{"compound": "Cu4Pt3", "space_group": "R3m", "method": "r2SCAN meta-GGA", "cell volume (hexagonal axes, 21 atoms) [Å³]": 281.1}
{"compound": "Cr3Mn2NiO8", "space_group": "R-3m", "method": "r2SCAN meta-GGA", "unit cell volume (hexagonal axes) [Å³]": 440.2, "number of atoms in the cell": 42}
{"compound": "Cd3S2Te3Zn2", "space_group": "Imm2", "method": "r2SCAN meta-GGA", "cell volume V (20 atoms) [Å³]": 566.4}
{"compound": "Al5In2", "space_group": "C2/m", "method": "PET-OMAD-S (machine-learned potential)", "volume of the conventional unit cell [Å³]": 269.9, "number of atoms in the cell": 14, "volume per atom [Å³]": 19.28}